Simulation summary

α-quartz silica, Va$_{O}$-F$_{O}$ associate | hybrid DFT (HSE06) | E(+/0) - E$_{VBM}$: 5.01 eV | E$_{CBM}$ - E(+/0): 2.78 eV | E(0/−) - E$_{VBM}$: 5.37 eV | E$_{CBM}$ - E(0/−): 2.41 eV
rhombohedral K$_2$Sn(NH$_2$)$_6$ [R$\bar{3}$, No. 148], Va$_{N}$ | DD-RSH-CAM (remark: further charges may be stable) | E(+/−) - E$_{VBM}$: 4.99 eV | E$_{CBM}$ - E(+/−): 1.06 eV
monoclinic NaErO$_2$ [C2/c, No. 15], Va$_{Er}$, atomic position 4e: 0, 0.31, 0.25 | hybrid DFT (HSE06) (remark: further charges may be stable; 4f levels left out) | E(2+/+) - E$_{VBM}$: 0.22 eV | E$_{CBM}$ - E(2+/+): 5.65 eV | E(+/2−) - E$_{VBM}$: 1.29 eV | E$_{CBM}$ - E(+/2−): 4.58 eV | E(2−/3−) - E$_{VBM}$: 1.60 eV | E$_{CBM}$ - E(2−/3−): 4.27 eV
trigonal Sm$_2$O$_2$(CN$_2$) [P$\bar{3}$m1, No. 164], Va$_{N}$ | hybrid DFT (HSE06) (remark: further charges may be stable; 4f levels left out) | E(2−/3−) - E$_{VBM}$: 4.92 eV | E$_{CBM}$ - E(2−/3−): 0.13 eV
monoclinic InSiSe$_3$ [C2/m, No. 12], F$_{Se}$, on the 4i (0.31, 0, 0.39) site | r2SCAN+rVV10 with HSE06 band edges | E(+/0) - E$_{VBM}$: 1.23 eV | E$_{CBM}$ - E(+/0): 0.02 eV | E(0/−) - E$_{VBM}$: 1.24 eV | E$_{CBM}$ - E(0/−): 0.02 eV
calcium metagermanate perovskite [Pnma, No. 62], La$_{Ca}$ | hybrid DFT (HSE06) | E(+/0) - E$_{VBM}$: 3.86 eV | E$_{CBM}$ - E(+/0): 0.02 eV
rock-salt strontium oxide, O$_{i}$ | DD-RSH-CAM | E(0/2−) - E$_{VBM}$: 4.32 eV | E$_{CBM}$ - E(0/2−): 2.07 eV
anatase TiO2 [I41/amd], K on Ti's site | hybrid DFT (HSE06) | E(3+/2+) - E$_{VBM}$: 1.00 eV | E$_{CBM}$ - E(3+/2+): 2.67 eV | E(−/3−) - E$_{VBM}$: 2.21 eV | E$_{CBM}$ - E(−/3−): 1.46 eV
orthorhombic Cu$_2$CdSiTe$_2$Se$_2$ [Fmm2, No. 42], P$_{Si}$ | r2SCAN+rVV10 with HSE06 band edges | E(+/0) - E$_{VBM}$: 0.74 eV | E$_{CBM}$ - E(+/0): 0.44 eV | E(0/−) - E$_{VBM}$: 0.98 eV | E$_{CBM}$ - E(0/−): 0.20 eV
bromellite (beryllium oxide), Va$_{O}$-Li$_{Be}$ associate | PBE0 | E(+/0) - E$_{VBM}$: 4.97 eV | E(0/−) - E$_{VBM}$: 5.35 eV
wurtzite zinc oxide [P6$_3$mc, No. 186], S$_{O}$-Ag$_{Zn}$ associate | PBE0 | E(3+/0) - E$_{VBM}$: 1.10 eV | E(0/−) - E$_{VBM}$: 1.94 eV
orthorhombic ordered Cd$_{0.5}$Zn$_{0.5}$S [Pmc2$_1$, No. 26], S$_{Zn}$ | r2SCAN with HSE06 band edges (remark: further charges may be stable) | E(2+/+) - E$_{VBM}$: 0.35 eV | E$_{CBM}$ - E(2+/+): 2.26 eV | E(+/0) - E$_{VBM}$: 0.60 eV | E$_{CBM}$ - E(+/0): 2.01 eV | E(0/2−) - E$_{VBM}$: 1.69 eV | E$_{CBM}$ - E(0/2−): 0.92 eV